Simulation summary

According to HSE06 with spin–orbit coupling, electrons in PbIF (space group P4/nmm) has a Seebeck coefficient (1e+18 cm⁻³ doping, 900 K) of -543 μV K⁻¹, a Seebeck coefficient (1e+19 cm⁻³ doping, 900 K) of -348 μV K⁻¹, a Seebeck coefficient (1e+20 cm⁻³ doping, 900 K) of -176 μV K⁻¹ and a Seebeck coefficient (1e+21 cm⁻³ doping, 900 K) of -98 μV K⁻¹.
At the DFT-HSE06 level, I on the Se site in TeSe$_{5}$ (space group No. 5) (Wyckoff 4c, x = 0.11, y = 0.61, z = 0.34) shows an ε(0/1+) − E$_{v}$ of 0.93 eV, an E$_{c}$ − ε(0/1+) of 0.44 eV, an ε(1-/0) − E$_{v}$ of 1.03 eV, an E$_{c}$ − ε(1-/0) of 0.35 eV, an ε(3-/1-) − E$_{v}$ of 1.35 eV and an E$_{c}$ − ε(3-/1-) of 0.03 eV.
According to N12, Cs3OI (space group Pm-3m) has a ΔH$_{f}$ of -1.1 eV atom⁻¹.
According to DFT-PBEsol, CoLaSi$_{2}$ (space group No. 63) has a magnetic moment per atom of 0.1 μB/atom.
According to DFT-r2SCAN, WTa$_{7}$ (space group No. 166) has a N_5d(E$_{F}$) of Ta in states/(eV·Ta atom) of 0.99 and a N_5d(E$_{F}$) of W in states/(eV·W atom) of 0.70.
According to r²SCAN+U, Mo$_{2}$Y$_{5}$LiO$_{12}$ (space group No. 8) has an Y 4d orbital occupancy per atom of 1.2, a centre of gravity of the occupied Y 4d states with respect to the top of the valence band of -3.74 eV, a Mo 4d orbital occupancy per atom of 3.8, a centre of gravity of the occupied Mo 4d states with respect to the top of the valence band of -3.93 eV, an O 2p orbital occupancy per atom of 5.0 and a centre of gravity of the occupied O 2p states with respect to the top of the valence band of -3.40 eV.
According to optB88-vdW, MoW$_{2}$TaSe$_{8}$ (space group No. 187) has a DOS within ~0.4 eV of E$_{F}$ of 0.216 states/eV per atom.
At the r²SCAN+rVV10 level, I41md NbAs(001) on P6/mmm YCu5(10-10), fit 2 shows a minimum atom–atom distance between film and substrate of 2.48 Å.
According to DFT-r2SCAN, Sr$_{2}$P$_{4}$O$_{12}$·6H$_{2}$O (space group No. 2) has a C$_{11}$ of 52.8 GPa, a C$_{12}$ of 28.6 GPa, a C$_{13}$ of 28.3 GPa, a C$_{22}$ of 88.9 GPa, a C$_{23}$ of 30.0 GPa and a C$_{33}$ of 91.9 GPa.
According to DFT-r2SCAN, InZn$_{2}$Zr$_{2}$ (space group No. 65) has an electronic density of states at the Fermi level N(E$_{F}$) of 0.45 per eV per atom.
According to DFT-r2SCAN, In$_{2}$GaFe$_{5}$ (space group No. 123) (at 10 gigapascals) has a DOS within ~0.4 eV of E$_{F}$ of 0.643 states/eV per atom, a degree of spin polarisation around E$_{F}$ of -51.09 % and a maximum site-projected spin moment of 2.897 μB.
At the HSE06+D3(BJ) level, BiSbS$_{2}$Br$_{2}$ (space group No. 2) shows a m$_{e}$* of 0.29 mₑ.
At the DFT-HSE06 level, Pd$_{3}$Cs$_{2}$Po$_{4}$ (space group No. 69) shows a computed minimum direct band gap of 0.67 eV, a computed energy gap including spin-orbit interaction of 0.43 eV and a computed direct gap E$_{g}$,dir with spin-orbit coupling included of 0.55 eV.
At the DFT-r2SCAN level, Ho2NiSn6 (space group Cmmm) shows a bare intraband plasma frequency ħω_p of 4.55 eV, an unscreened plasma energy (minimum over polarisation directions) of 2.63 eV, a ħω of the lowest plasmon of 14.25 eV, a localised surface plasmon Q factor (−ε$_{1}$/ε$_{2}$) for 633 nm light of 0.18, a solar absorptance α$_{s}$ (opaque) of 38 % and a T$_{vis}$ of a 10 nm film of 21 %.
According to DFT-HSE06, Pt on La's site in amorphous La2O3 (remark: this method missed its lab check; a learned potential made the glass) has a standard deviation over sites of the vertical charge transition level above the VBM, charge +1 to 0 of 1.43 eV, a standard deviation over sites of the vertical charge transition level above the VBM, charge 0 to +1 of 0.27 eV, a standard deviation over sites of the vertical charge transition level above the VBM, charge 0 to -1 of 0.55 eV, a standard deviation over sites of the vertical charge transition level above the VBM, charge -1 to 0 of 0.11 eV, a standard deviation over sites of the vertical charge transition level above the VBM, charge -2 to -1 of 0.19 eV and a standard deviation over sites of the vertical charge transition level above the VBM, charge -2 to -3 of 0.23 eV.
At the DFT-r2SCAN level, ScSeS (space group No. 12) shows a C$_{11}$ of 59.9 GPa, a C$_{12}$ of 19.7 GPa, a C$_{13}$ of 24.7 GPa, a C$_{22}$ of 107 GPa, a C$_{23}$ of 21.6 GPa and a C$_{33}$ of 177 GPa.
At the HSE06 with spin–orbit coupling level, yttrium tetraboride (space group No. 127) shows a Seebeck coefficient α at room temperature without doping of 2 μV K⁻¹, a Seebeck coefficient α at 600 K without doping of 3 μV K⁻¹ and a Seebeck coefficient α at 900 K without doping of 3 μV K⁻¹.
According to r²SCAN+rVV10 shifted to the HSE06 gap, LaSe$_{2}$F (space group No. 6) has a computed excess of the optical onset over the energy gap of 0.17 eV, a direct absorption onset at α = 10 μm⁻¹ of 3.64 eV, a direct absorption coefficient at 589 nm of 1.3 per μm and a theoretical maximum power conversion efficiency of a 0.5 μm thick solar cell from direct absorption of 23.9 %.
According to WC, MgBa$_{3}$N (space group No. 221) has a ΔH$_{f}$ of -0.2 eV atom⁻¹.
At the DFT-r2SCAN level, Pd$_{5}$HfSc$_{4}$ (space group No. 123) shows a Sc 3d orbital occupancy per atom of 1.7, a mean energy of the filled scandium 3d states measured from the Fermi level of -2.42 eV, a Hf 5d orbital occupancy per atom of 2.9, a mean energy of the filled hafnium 5d states measured from the Fermi level of -3.03 eV, a Pd 4d orbital occupancy per atom of 9.3 and a mean energy of the filled palladium 4d states measured from the Fermi level of -3.81 eV.
At the DFT-r2SCAN level, BaCaTi2O6 (space group Amm2) (remark: signs depend on the cell's orientation) shows an e$_{15}$ of -2.22 C m⁻², an e$_{24}$ of -2.10 C m⁻², an e$_{31}$ of -0.65 C m⁻², an e$_{32}$ of -0.72 C m⁻² and an e$_{33}$ of -2.66 C m⁻².
According to DFT-r2SCAN, CuZr$_{2}$As (space group No. 11) has an absorption cross section per unit volume of a small sphere in water from 400 to 700 nm of 13 μm²/μm³ and an absorption cross section per unit volume of a small sphere in water from 700 to 1350 nm of 7.4 μm²/μm³.
According to r²SCAN+rVV10, P4/mmm MnAl(201) on a F$\bar{4}$3m ZnS(110) substrate has a minimum atom–atom distance between film and substrate of 2.28 Å and a potential step due to the interface dipole of -0.162 eV.
At the r²SCAN with spin–orbit coupling level, Sn$_{3}$Se$_{2}$S$_{2}$ (space group No. 12) (remark: The undoped crystal's own electrons and holes change the coefficient by 10 μV/K or more up to 10¹⁸ per cm³ at 600 K and up to 10¹⁹ at 900 K, and the second set's often at heavier doping and lower temperature too. Those values, of which some even have their sign reversed, hang on the gap, and on giving electrons and holes the same relaxation time. r2SCAN usually makes a gap too narrow. HSE06 gives these bands a gap of 0.94 eV) shows an intrinsic carrier concentration at room temperature of 1.9e+14 cm^-3, an intrinsic carrier concentration at 600 K of 1.8e+17 cm^-3 and an intrinsic carrier concentration at 900 K of 2.4e+18 cm^-3.
At the r²SCAN+rVV10 level, Hg2GeO4 (space group Fddd) shows a mass-specific isochoric heat capacity at 298 K of 0.258 kJ/(kg K).
According to DFT-r2SCAN, ZrNiLa$_{2}$S$_{5}$ (space group No. 36) has a B/G of 2.06, a speed of sound (longitudinal) of 5.24 km s⁻¹, a transverse sound velocity of 2.85 km s⁻¹, an average speed of sound of 3.18 km s⁻¹, a Debye temperature of 344 K and a minimum lattice thermal conductivity of 0.80 W/(m K).
At the DFT-r2SCAN level, Ni2RhZn6 (space group P-3m1) shows a real relative permittivity (n² − k²) at 633 nm of -4.6 and an imaginary part of the dielectric function at 633 nm of 18.
According to r²SCAN+rVV10, C$_{30}$H$_{30}$Dy$_{2}$N$_{2}$O$_{16}$ (space group No. 2) has an effective electron mass at 22° to the b* axis of 21 mₑ.
According to HSE06 with spin–orbit coupling, Ga$_{2}$SrP$_{2}$ (space group No. 166) has an intrinsic conductivity normalised by the relaxation time τ at room temperature of 4.5e-05 ×10¹⁸ per Ω m s, an intrinsic conductivity normalised by the relaxation time τ at 600 K of 0.028 ×10¹⁸ per Ω m s and an intrinsic conductivity normalised by the relaxation time τ at 900 K of 0.30 ×10¹⁸ per Ω m s.
According to DFT-PBEsol, InAg$_{5}$Sr(100) surface (space group No. 119) (7.2 Å thin film) has a surface energy per unit area of 0.9 J/m2.
According to DFT-HSE06, BaY3F11 (space group P-1) has a computed minimum direct band gap of 9.51 eV and a computed energy gap including spin-orbit interaction of 9.49 eV.
At the DFT-r2SCAN level, Ge on the Si site in a-SiNO (atomic ratio Si:N:O = 36.4:18.2:45.5) (site average) (remark: the same calculation in HSE06 failed its lab check in oxides; a learned potential made the glass) shows an ε(0/1+) − E$_{v}$ of -0.36 eV, an ε(1-/0) − E$_{v}$ of 3.49 eV, an ε(2-/1-) − E$_{v}$ of 3.21 eV and an ε(2-/0) − E$_{v}$ of 3.35 eV.